Simulation summary

When TiWB₂ [Amm2] is calculated with v2-sregTM (remark: doubtful), the average v_F is 4.590 10⁵ m/s.
When SiPd2 [I4/mmm] (+2.25% shear strain between [100] and [001]) is calculated with SCAN+rVV10 (remark: doubtful), the average v_F is 8.377 10⁵ m/s.
When MoSi₂ (molybdenum disilicide) [P4/mmm] is calculated with hybrid DFT (HSE06) (remark: doubtful), the average v_F is 7.346 10⁵ m/s.
When alpha-Ta2C [P-3m1] is calculated with WC (remark: doubtful), the average v_F is 4.065 10⁵ m/s.
We ran DFT (PBEsol) on AuZn2Ga [P4/mmm] (remark: doubtful) and found that its average v_F is 9.724 10⁵ m/s.